* BaRh2O6 (space group P-31m, no. 162): DFT-r2SCAN field gradient Vzz (O) -7.05 ×10²¹ V/m², field gradient's asymmetry (O) 0.32, quadrupole coupling size (O) 4.37 MHz, highest NQR line (O) 1.28 MHz
* Pb3SnTe4 (space group Pm-3m), (110) surface, ending in half a plane of Pb2Te2 over PbSnTe2: r2SCAN+rVV10 outer atoms move out from slab middle (Pb) -0.29 Å, outer atoms move out from slab middle (Te) -0.08 Å
* P63/mmc La(0001) on P63/mmc AgAlO2(11-20): r2SCAN+rVV10 with HSE06 band edges (remark: this method failed a lab check: a barrier's change between two metals on one substrate) electron barrier 0.656 eV, hole barrier 2.22 eV
* Ba3Pd4Zn2In2 (space group P-3m1): DFT-r2SCAN quadrupole coupling size (In) 28.5 MHz, highest NQR line (In) 4.75 MHz
* BiCoGaO6 (space group P321, no. 150): r2SCAN+U+rVV10 largest atomic moment 0.95 μB, magnetisation 0.00 T, lead of parallel spins over the best other order -5 meV per magnetic atom
* Au2InSbSe4 (space group P1, no. 1), T/K = 300: r2SCAN+rVV10 median speed (heat carriers along the best direction) 1.0 km/s, median lifetime (heat carriers along the best direction) 8.9 ps
* OsO2Br2 (space group I4/mmm, no. 139): r2SCAN+rVV10 largest atomic moment 0.34 μB, magnetisation 0.00 T, size of the spin polarisation at Fermi level 0.00 %, lead of parallel spins over the best other order -19 meV per magnetic atom
* CsMgNpTe3 (space group Cmcm, no. 63): r2SCAN+rVV10 nearest neighbours (Mg–Te) 2.76 Å, nearest neighbours (Np–Te) 3.18 Å, nearest neighbours (Cs–Te) 3.82 Å